Simulation summary

Compound & Space group & System & Functional & Adsorption energy of H2O on a metal or metalloid ion [eV] & Adsorption energy of NH3 on a metal or metalloid ion [eV] & Adsorption energy of H2O on a metal or metalloid ion less that of NH3 [eV] \\
\hline
Cu₂Ni₄O₁₂Te₃(100) & #18 & on: cation & r²SCAN+U & -1.03 & -1.51 & 0.48 \\